Simulation summary

## tetragonal ReGaGe [No. 129]
r2SCAN+rVV10 with the gap of HSE06, with independent particles results
193 nm k value of the film: 3.35
refractive index n of the film at 193 nm: 2.95
film thickness required to reach an optical density of 3 at 193 nm: 29 nm